Calculated properties

HoCu3Cl6 in Pmn21, no spin / r2SCAN (remark: 4f levels left out) / calculated energy band gap: 2.77 eV